Simulation summary

PET-OMAD-S+D3(BJ) (machine-learned potential) run on Bi₃S₃O₂ (I4/mmm, No. 139) finished: volume of the conventional unit cell (Z = 4) = 627.9 Å³
DFT-HSE06 run on MgSnN2 (P-4m2) finished: unit cell volume (4 atoms) = 55.16 Å³
HSE06+D3 run on stannite copper zinc germanium sulfide (I-42m, No. 121) finished: unit-cell volume (16 atoms) = 290.1 Å³, volume per atom = 18.13 Å³
DFT-HSE06 run on SrGa2O4 (I-4) finished: conventional cell volume (Z = 2) = 214.9 Å³
DFT-r2SCAN run on Li4BeB2N4 (P2) finished: volume of the unit cell = 105.6 Å³, number of atoms in the cell = 11
DFT-PBEsol run on GaInN2 (R3m) finished: cell volume V (hexagonal axes) = 160.3 Å³, number of atoms in the cell = 12
DFT-r2SCAN run on NaTa(BO₃)₂ (R-3, No. 148) finished: cell volume V (hexagonal axes, 30 atoms) = 327.9 Å³
DFT-r2SCAN run on tantalum molybdenum carbide (TaMoC) (P3m1, No. 156) finished: unit cell volume = 39.39 Å³, number of atoms in the cell = 3
DFT-PBEsol run on Cd₂PbGeP₄ (I-4, No. 82) finished: conventional cell volume = 387.4 Å³, number of formula units Z = 2
DFT-r2SCAN run on Fe5Co6Al (Immm) finished: unit cell volume (Z = 2) = 274.8 Å³
DFT-PBEsol run on tantalum niobium tungsten carbide (TaNb₂W₃C₅) (Cm, No. 8) finished: unit-cell volume (22 atoms) = 252.0 Å³, volume per atom = 11.45 Å³
DFT-PBEsol run on KScTi2O6 (I-42m) finished: unit cell volume (Z = 2) = 218.0 Å³